1. BaZnGe (barium zinc germanide) (P6₃/mmc, no. 194): PET-MAD-S 1.6 (machine-learned potential) cell volume V (6 atoms) 164.4 Å³, volume per atom 27.40 Å³
2. VWIrAu intermetallic (Pmmm, no. 47): DFT-PBEsol unit-cell volume 58.42 Å³, number of formula units Z 1, volume per atom 14.60 Å³
3. In₂GaAlO₄ (indium gallium aluminum oxide) (P3̄m1, no. 164): DFT (r2SCAN) conventional cell volume 98.03 Å³, number of formula units Z 1
4. Ti₅In₂As (titanium indium arsenide) (Fmmm, no. 69): PET-OMAD-S (machine-learned potential) conventional cell volume (Z = 4) 540.1 Å³, volume per atom 16.88 Å³
5. RhCoPd2 (C2/m): SevenNet-l3i5 (machine-learned potential) volume of the unit cell 114.4 Å³, number of atoms in the cell 8
6. ordered Ga₀.₈Al₀.₂P (R3m, no. 160): SevenNet-0+D3(BJ) (machine-learned potential) unit cell volume (hexagonal axes) 604.8 Å³, number of atoms in the cell 30
7. Ba₃SiO (Pm3̄m, no. 221): DFT-PBEsol volume of the unit cell 148.0 Å³, number of atoms in the cell 5
8. MoSeTe (P6̄m2, no. 187): DFT (LDA) volume of the conventional unit cell (6 atoms) 129.8 Å³